Calculated properties

Formula; Space group; Method; Vibrational free energy at 50 K [meV/atom]; Vibrational free energy at 100 K [meV/atom]; Vibrational free energy at 200 K [meV/atom]; Vibrational free energy at 298 K [meV/atom]; Vibrational free energy at 600 K [meV/atom]; Vibrational free energy at 1000 K [meV/atom]
Pm2O3; P-3m1; r2SCAN; 53; 50; 38; 17; -85; -278
3R-silver chromite; -; r2SCAN+U; 66; 64; 54; 38; -50; -222
lithium hexahydroxostannate; P2_1/c, #14; r2SCAN; 169; 168; 162; 152; 95; -27
Li2Nb2SeS3; P3m1, #156; r2SCAN; 47; 46; 36; 16; -84; -275
potassium sulfide; Fm-3m, #225; r2SCAN+rVV10; 24; 18; -5; -40; -191; -451
ordered Ge0.5Si0.5; P-3m1, #164; r2SCAN; 48; 46; 34; 12; -93; -290
silver tellurate; C2/m, #12; r2SCAN; 55; 52; 38; 16; -91; -288
AgNiAuO4; Imma; r2SCAN+U; 56; 54; 42; 22; -77; -266
Cs6PbS4; P6_3mc, #186; r2SCAN+rVV10; 14; 3; -33; -80; -271; -584
B2CS; I-42d, #122; r2SCAN; 119; 119; 117; 112; 71; -32
HfRuIrGa; F-43m, #216; r2SCAN; 30; 26; 8; -21; -154; -389
BaNd2NiO5; Immm, #71; r2SCAN+U; 49; 46; 32; 10; -99; -302
NiSbF5; P-1, #2; r2SCAN+U; 48; 45; 31; 8; -101; -304
hexagonal tungsten carbide; -; r2SCAN; 79; 78; 71; 58; -15; -166
ordered In0.5Al0.5N; Pna2_1, #33; r2SCAN; 80; 79; 72; 58; -15; -167
Sr2BN2I; P2_1/m, #11; r2SCAN; 64; 60; 41; 15; -105; -317
AuSb2F12; P-1; r2SCAN+rVV10; 54; 51; 36; 13; -97; -299
orthorhombic LuFeO3; -; r2SCAN+U; 62; 60; 50; 33; -57; -233
dicobalt nitride; Pnnm, #58; r2SCAN; 55; 53; 42; 22; -76; -263
chromium silicon telluride; R-3, #148; r2SCAN+rVV10; 31; 26; 4; -28; -170; -416
matlockite-type BaClF; P4/nmm; r2SCAN; 28; 24; 3; -29; -169; -416
MgMo2O5; Cmcm, #63; r2SCAN+U; 69; 68; 61; 46; -35; -197
hafnium disulfide; P2_1/m, #11; r2SCAN; 40; 37; 22; -3; -121; -336
CsNdZnTe3; Cmcm, #63; r2SCAN+rVV10; 15; 7; -26; -70; -251; -551